{"formula": "Bi₂Ir₂Zr₅", "sg": "Cmce", "xc": "DFT-r2SCAN", "ε2^inter(0.5 eV)": 46, "ε2^inter(0.75 eV)": 36, "ε2^inter(1 eV)": 35, "ε2^inter(1.25 eV)": 25, "ε2^inter(1.5 eV)": 23, "ε2^inter(2 eV)": 18}
{"formula": "CuPd₆Co₂", "sg": "P6̄m2", "xc": "DFT-r2SCAN", "ε2^inter(0.5 eV)": 90, "ε2^inter(0.75 eV)": 61, "ε2^inter(1 eV)": 44, "ε2^inter(1.25 eV)": 35, "ε2^inter(1.5 eV)": 27, "ε2^inter(2 eV)": 20}
{"formula": "PtFeV₂N", "sg": "P4/mmm", "xc": "DFT-r2SCAN", "ε2^inter(3 eV)": 15, "ε2^inter(5 eV)": 8.9}
{"formula": "MgPt2In4", "sg": "R-3m", "xc": "DFT-r2SCAN", "ε2^inter(0.5 eV)": 96, "ε2^inter(0.75 eV)": 63, "ε2^inter(1 eV)": 38, "ε2^inter(1.25 eV)": 28, "ε2^inter(1.5 eV)": 19, "ε2^inter(2 eV)": 10}
{"formula": "GaAg₅Mg₂", "sg": "Pbam", "xc": "DFT-r2SCAN", "ε2^inter(0.5 eV)": 67, "ε2^inter(0.75 eV)": 37, "ε2^inter(1 eV)": 26, "ε2^inter(1.25 eV)": 19, "ε2^inter(1.5 eV)": 16, "ε2^inter(2 eV)": 14}
{"formula": "ZnSc₄", "sg": "I4/mmm", "xc": "DFT-r2SCAN", "ε2^inter(3 eV)": 10, "ε2^inter(5 eV)": 3.5}
{"formula": "In₆RhSb₂", "sg": "P6̄2m", "xc": "r2SCAN+rVV10", "ε2^inter(0.5 eV)": 102, "ε2^inter(0.75 eV)": 71, "ε2^inter(1 eV)": 63, "ε2^inter(1.25 eV)": 51, "ε2^inter(1.5 eV)": 43, "ε2^inter(2 eV)": 28}
{"formula": "La6GeSb2Se3", "sg": "C2/m", "xc": "r2SCAN+rVV10", "ε2^inter(0.5 eV)": 3.8, "ε2^inter(0.75 eV)": 1.5, "ε2^inter(1 eV)": 1.5, "ε2^inter(1.25 eV)": 3.7, "ε2^inter(1.5 eV)": 5.5, "ε2^inter(2 eV)": 6.0}